DFT results

Crystal	Space group	Method	Remark	Total magnetic moment [μB per formula unit]
barium hafnium oxide (Ba₂Hf₇O₁₆)	R3̄, No. 148	PBE0	-	0.00
Li₃NiCoMnO₆	C2, No. 5	r²SCAN0	in its own antiferromagnetic order	0.00
Sc-Mg compound Sc₄Mg₃	I4/mmm, No. 139	r2SCAN	-	0.00
ZnMn3Te4	R3m	optPBE-vdW	not the ground state	14.91
sodium cobalt oxide (NaCoO₂)	Pmmn, No. 59	optB86b-vdW+U	another spin order may be lower	4.00
Mn₇SiO₁₂	I4₁/acd, No. 142	HSE06+D3	D3 may have made this false	29.0
barium cobalt hydride (BaCo₂H₆)	P6/mmm, No. 191	HSE12	another spin order may be lower	2.88
LiMnCl3	R-3	r²SCAN+U	-	0.00
RaBaNi2O6	P-6m2	r²SCAN+U	-	0.00
Mn₂CrGeS₆	R3, No. 146	HSE06	-	11.10
calcium hafnium sulfide (CaHf₂S₄)	R3̄m, No. 166	r²SCAN+rVV10	-	0.00
α-GaO(OH)	-	r2SCAN	-	0.00